First-principles data

| Crystal | Space group | Method | Average Bader volume per La atom [Å^3] | Average Bader volume per Mg atom [Å^3] | Average Bader volume per Pt atom [Å^3] |
|---|---|---|---|---|---|
| PtMg4La | Pmma, No. 51 | DFT-r2SCAN | 29.4 | 14.8 | 53.2 |